Simulation summary

- ZnTe (No. 181): SOGGA11-X calculated band gap 2.86 eV [experiment: ZnTe (zincblende, F-43m): band gap 2.3 eV]
- ZrPdAuGa (F-43m): HSE06 calculated band gap 0.00 eV